{"compound": "α-aluminium fluoride", "space_group": "R-3c, no. 167", "system": "temperature: 300", "lab value": "AlF3 (phase not stated): thermal conductivity 0.31 W/(m K) (cross-plane, 0.194-0.544 um film on sapphire)", "method": "hybrid DFT (HSE06)", "lattice thermal cond. κ_latt ∥ c (T = 300 K, HSE06, Boltzmann eq.) [W m-1 K-1]": 20.27}
{"compound": "rubidium silanide", "space_group": "P21/m, no. 11", "method": "r2SCAN shifted to the HSE06 gap", "long-wavelength index of refraction": 1.87, "ion-clamped dielectric constant": 3.48, "RI at 589 nm": 1.98, "long-wavelength Δn": 0.044, "birefringence at 589 nm": 0.085, "Abbe no.": 8.7}